Ni₇Fe (space group Fm3̄m, #225) was studied in r²SCAN, where its cell volume V equals 341.8 Å³ and its number of formula units Z equals 4.

Al₂Au₄Mg (space group P6₃/mmc, #194) was studied in r²SCAN, where its cell volume V equals 236.7 Å³, its number of atoms in the cell equals 14 and its volume per atom equals 16.91 Å³.

Mg₇Sc₃ (space group C2/m, #12) was studied in r²SCAN, where its cell volume V (Z = 2) equals 457.0 Å³ and its volume per atom equals 22.85 Å³.

Pa₂LiBr₁₁ (space group Ibam, #72) was studied in r²SCAN+rVV10, where its cell volume V (Z = 4) equals 2199 Å³.

Within PET-MAD-S 1.6 (machine-learned potential), anatase-type zirconia (space group I4₁/amd, #141) is found to have a cell volume V of 172.5 Å³ and a number of formula units Z of 4.

Within GGA-PBEsol, SnTiO₄ (space group P6₃mc, #186) is found to have a cell volume V (Z = 2) of 318.8 Å³.

Within HSE, diamond cubic Si (space group Fd-3m) is found to have a cell volume V (8 atoms) of 160.9 Å³.

Within r²SCAN, Al₆AuCa (space group P4/mmm, #123) is found to have a cell volume V of 158.0 Å³, a number of formula units Z of 1 and a volume per atom of 19.75 Å³.

ZnAgY₄ (space group P4/mmm, #123) was studied in DFT-LDA, where its cell volume V (6 atoms) equals 147.0 Å³.

Within HSE, In₂K (space group Imma, #74) is found to have a cell volume V of 388.9 Å³ and a number of formula units Z of 4.

CuTbCaSe₃ (space group Cmcm, #63) was studied in r²SCAN, where its cell volume V (Z = 4) equals 560.9 Å³.

Within PET-OMAD-S (machine-learned potential), Ga₂S₂Se (space group I4₁md, #109) is found to have a cell volume V (Z = 4) of 489.5 Å³.

AlGa₇N₈ (space group P3m1, #156) was studied in MACE-MPA-0 (machine-learned potential), where its cell volume V equals 184.9 Å³, its number of formula units Z equals 1 and its volume per atom equals 11.56 Å³.

Os₄Nd₃SrSi₁₂ (space group Imm2, #44) was studied in r²SCAN, where its cell volume V equals 720.8 Å³ and its number of formula units Z equals 2.

Within r²SCAN+rVV10, I-copper tungsten sulfide (space group I4̄2m, #121) is found to have a cell volume V (14 atoms) of 294.3 Å³.

MgBaO₄ (space group C2, #5) was studied in MACE-MPA-0 (machine-learned potential), where its cell volume V (12 atoms) equals 170.0 Å³.

Within PBEsol+D4, wurtzite AlSb (space group P63mc) is found to have a cell volume V (4 atoms) of 114.4 Å³.

ZrNi₂Ge₂ (space group P4/nmm, #129) was studied in PET-OMat-S (machine-learned potential), where its cell volume V equals 149.3 Å³ and its number of atoms in the cell equals 10.

Within r²SCAN, TaNb₂MoC₄ (space group Pmmm, #47) is found to have a cell volume V of 87.96 Å³ and a number of formula units Z of 1.

SnGeO4 (space group P-421m) was studied in r²SCAN, where its cell volume V equals 128.4 Å³, its number of formula units Z equals 2 and its volume per atom equals 10.70 Å³.

Within GGA-PBEsol, TiHfAsSb (space group P6₃mc, #186) is found to have a cell volume V of 162.9 Å³ and a number of atoms in the cell of 8.

Na2Pd3AgIn2 (space group P-4m2) was studied in r²SCAN, where its cell volume V equals 141.9 Å³, its number of formula units Z equals 1 and its volume per atom equals 17.74 Å³.

aluminum arsenide was studied in r²SCAN, where its cell volume V (8 atoms) equals 182.9 Å³ and its volume per atom equals 22.86 Å³.

Within PET-MAD-S 1.6 (machine-learned potential), SnPb₂S₂Te (space group P3m1, #156) is found to have a cell volume V (6 atoms) of 172.0 Å³.